Simulation summary

When Pb3TiO5 (P21) is calculated with r²SCAN, on the structure from r²SCANh, the optical relative permittivity at the r²SCAN level is 4.99.